Computed values

Cu<sub>3</sub>S<sub>4</sub>Sb (P-43m) by PET-OMAD-S (machine-learned potential) -> cell volume V 151.7 Å³, number of atoms in the cell 8
Ag<sub>2</sub>S<sub>2</sub>SnTe<sub>2</sub>Zn (Aem2) by MACE-MPA-0 (machine-learned potential) -> conventional cell volume 903.6 Å³, number of formula units Z 4
Ba<sub>4</sub>Cu (Fdd2) by r²SCAN -> volume of the unit cell (Z = 8) 2214 Å³
As<sub>2</sub>CaMg<sub>2</sub> (P-3m1) by r²SCAN -> volume of the conventional unit cell 116.4 Å³, number of atoms in the cell 5
K<sub>2</sub>O<sub>6</sub>TiW (Amm2) by SevenNet-0 (machine-learned potential) -> volume of the conventional unit cell 257.4 Å³, number of atoms in the cell 20
CHfHgO (P3m1) by GGA-PBEsol -> cell volume (Z = 1) 66.82 Å³
CdCeCu<sub>4</sub> (F-43m) by r²SCAN -> unit cell volume 381.8 Å³, number of formula units Z 4, volume per atom 15.91 Å³
Cu<sub>3</sub>Ni<sub>5</sub>Zn<sub>3</sub> (P1) by r²SCAN -> volume of the unit cell (Z = 1) 124.8 Å³
AsGa<sub>3</sub>P<sub>2</sub> (P-4m2) by GFN1-xTB (tight binding) -> volume of the conventional unit cell (Z = 2) 275.6 Å³
ordered Nb<sub>0.5</sub>Ta<sub>0.5</sub>Si (P4/mmm) by r²SCAN -> unit cell volume (4 atoms) 67.63 Å³, volume per atom 16.91 Å³
tetradymite Bi<sub>2</sub>STe<sub>2</sub> by HSE06+D3 -> conventional cell volume (hexagonal axes) 471.6 Å³, number of formula units Z 3
TbFe2SiC (Cmcm) by r²SCAN -> volume of the conventional unit cell (Z = 4) 272.2 Å³, volume per atom 13.61 Å³
tetragonal OSn by r²SCAN+rVV10 -> unit cell volume (Z = 2) 68.65 Å³, volume per atom 17.16 Å³
B<sub>4</sub>C<sub>36</sub>Sc<sub>15</sub>Zr<sub>21</sub> (P4/mmm) by r²SCAN -> unit cell volume (Z = 1) 970.5 Å³, volume per atom 12.77 Å³
BiHgSn (I4mm) by GGA-PBEsol -> volume of the unit cell 160.3 Å³, number of formula units Z 2, volume per atom 26.72 Å³
Y7InO12 (Pm) by SevenNet-0 (machine-learned potential) -> volume of the unit cell 264.4 Å³, number of atoms in the cell 20